When strontium platinum scandium oxide (Sr2PtScO6) (C2/m) is calculated with r2SCAN meta-GGA, the sizes of spin moments (with spin-orbit coupling, Pt) is 0.06 μB and the net spin moment (with spin-orbit coupling) is 0.18 μB per formula unit.
When ZnNiFeO(PO4)2 (Pnma) is calculated with r2SCAN+U, the formation energy is -1.95 eV/atom.
When Cs2CuCl4 (cesium tetrachlorocuprate(II)) (Pnma) is calculated with vdW-DF-cx, the formation energy is -1.54 eV/atom.
We ran r2SCAN+rVV10 with HSE06 band edges on an In-on-Cd substitution (In(Cd)) in mercury cadmium chloride (HgCd3Cl8) (R-3m) (atomic chemical potentials pinned by the products of host decomposition) (remark: further charges may be stable) and found that its formation energy with Fermi level at valence band top (charge +1) is -1.79 eV and its formation energy with Fermi level at valence band top (charge -1) is 4.86 eV.
We ran r2SCAN meta-GGA on a (11-2)-oriented surface of Ti3Pt7 intermetallic (C2/m) and found that its surface energy is 1.89 J/m2.
We ran r2SCAN meta-GGA on copper mercury indium sulfide (CuHg2InS4) (I-42m) (temperature: 300) and found that its share of the heat-carrying phonons' scattering that is by four-phonon collisions at 300 K by the Boltzmann equation in r2SCAN is 39.0 % and its free path beyond which half of the heat is carried at 300 K by the Boltzmann equation in r2SCAN is 10.0 nm.
We ran r2SCAN meta-GGA on lanthanum hafnium oxide (La2HfO4) (Pmm2) and found that its density is 6.97 g/cm³, its energy above competing phases is 80 meV/atom, its cohesive energy is 7.06 eV/atom and its states at Fermi level is 0.08 per eV per atom.
We ran r2SCAN meta-GGA on sodium plutonium vanadium sulfide (Na3Pu3VS8) (R-3m) and found that its mean Bader charge (Na) is 0.87 e, its mean Bader charge (Pu) is 1.87 e, its mean Bader charge (V) is 1.58 e and its mean Bader charge (S) is -1.22 e.
We ran r2SCAN+U on strontium bismuth vanadium oxide (Sr2BiVO6) (Cmc21) (remark: without LO-TO splitting) and found that its highest zone-center phonon frequency is 849 cm-1.
We ran DFT (PBEsol) on Nb3CrRu4 intermetallic (Im-3m) and found that its density of states within about 0.2 eV of the Fermi level is 0.877 states/eV per atom, its spin polarisation near the Fermi level is 33.22 %, its shear modulus (Hill average) is 65.73 GPa, its Young's modulus (Hill average) is 181.3 GPa, its elastic constant C11 is 287.1 GPa and its elastic constant C12 is 231.5 GPa.
When Mg4Ta2Pd3Pt3 intermetallic (P4/mmm) (1:1 superlattice) is calculated with DFT-LDA, the density of states within about 0.4 eV of the Fermi level is 0.449 states/eV per atom.
When Dy5C2Br9 (P21/c) is calculated with r2SCAN+rVV10, the mean Bader charge (Dy) is 1.86 e, the mean Bader charge (C) is -1.48 e and the mean Bader charge (Br) is -0.70 e.
When InAl2N3 (Cc) (at 300 K) is calculated with r2SCAN meta-GGA, the lattice thermal conductivity (a) is 64 W/(m K), the lattice thermal conductivity (b) is 55 W/(m K) and the lattice thermal conductivity (c) is 65 W/(m K).
We ran r2SCAN meta-GGA on scandium hafnium titanium nitride (Sc3Hf3TiN8) (R-3m) and found that its field gradient Vzz (Sc) is -0.89 ×10²¹ V/m², its field gradient's asymmetry (Sc) is 0.04, its quadrupole coupling size (Sc) is 4.75 MHz, its highest NQR line (Sc) is 1.02 MHz, its field gradient Vzz (Hf) is -8.24 ×10²¹ V/m² and its field gradient's asymmetry (Hf) is 0.44.
We ran r2SCAN meta-GGA on a (100)-oriented surface of Ru2Rh3Pt4 intermetallic (C2/m) (5.5-Å-thick slab) and found that its surface energy is 2.84 J/m2.
When ScSi on top of Si (111), with Sn segregation is calculated with r2SCAN with HSE06 band edges (remark: this method failed its lab check), the electron barrier is 0.42 eV and the hole barrier is 0.70 eV.